DFT results

Compound, System, Functional, Ionization energy [eV]
ordered HfSTe0.25Se0.75, 2D slab, DFT-PBEsol, 5.45